At the r²SCAN level, SrRhIrB$_2$ (I$\bar{4}$m2) shows an absorption cross section per particle volume (C$_{abs}$/V) for a small sphere immersed in water, 400 to 700 nm of 16 μm²/μm³ and an absorption cross section per particle volume (C$_{abs}$/V) for a small sphere immersed in water, 700 to 1350 nm of 9.4 μm²/μm³.
According to r²SCAN, AgZn$_6$Ga$_5$ (Pmmm) has an absorption cross section per particle volume (C$_{abs}$/V) for a small sphere immersed in water, 400 to 700 nm of 6.7 μm²/μm³ and an absorption cross section per particle volume (C$_{abs}$/V) for a small sphere immersed in water, 700 to 1350 nm of 1.9 μm²/μm³.
According to r²SCAN, PaN (Fm-3m) has an absorption cross section per particle volume (C$_{abs}$/V) for a small sphere immersed in water, 400 to 700 nm of 24 μm²/μm³ and an absorption cross section per particle volume (C$_{abs}$/V) for a small sphere immersed in water, 700 to 1350 nm of 7.8 μm²/μm³.
According to r²SCAN, Lu$_2$ReC$_2$ (Pnma) has an absorption cross section per particle volume (C$_{abs}$/V) for a small sphere immersed in water, 400 to 700 nm of 14 μm²/μm³ and an absorption cross section per particle volume (C$_{abs}$/V) for a small sphere immersed in water, 700 to 1350 nm of 6.4 μm²/μm³.